r2SCAN meta-GGA gives cubic WCr$_2$ [Fd$\bar{3}$m, cubic] a unscreened plasma energy of free electrons of 3.54 eV, a lowest plasmon of 10.35 eV, a sunlight absorbed by an opaque piece of 38 %, a daylight through a 10 nm film of 11 % and a mean interband ε2 from 800 to 2500 nm of 47.
r2SCAN meta-GGA predicts that tetragonal NbRhPt$_2$ [P4/mmm, tetragonal] has a unscreened plasma energy of free electrons of 3.13 eV, a least unscreened plasma energy over polarisations of 2.97 eV, a lowest plasmon of 12.91 eV, a sunlight absorbed by an opaque piece of 39 %, a daylight through a 10 nm film of 10 % and a width of hyperbolic range of 0.00 eV.
r2SCAN meta-GGA gives tetragonal Mn$_6$Ga$_2$N [P4/mmm, tetragonal] a unscreened plasma energy of free electrons of 3.97 eV, a least unscreened plasma energy over polarisations of 3.47 eV, a lowest plasmon of 14.82 eV, a plasmonic quality −ε1/ε2 at 633 nm of 0.03, a sunlight absorbed by an opaque piece of 45 % and a daylight through a 10 nm film of 34 %.
r2SCAN meta-GGA gives tetragonal Hf$_2$ZrRh$_3$ [P4/mmm, tetragonal] a unscreened plasma energy of free electrons of 4.55 eV, a least unscreened plasma energy over polarisations of 3.31 eV, a lowest plasmon of 12.08 eV, a plasmonic quality −ε1/ε2 at 633 nm of 0.15, a sunlight absorbed by an opaque piece of 41 % and a daylight through a 10 nm film of 33 %.